{"formula": "monoclinic Ti2IrPdSi4", "sg": "Pm, No. 6", "xc": "PBE", "volume of the conventional unit cell (8 atoms) [Å³]": 117.8}
{"formula": "hexagonal Zr3Ta2Ga3C", "sg": "P6_3/mcm, No. 193", "xc": "PBEsol", "volume of the conventional unit cell (18 atoms) [Å³]": 296.3}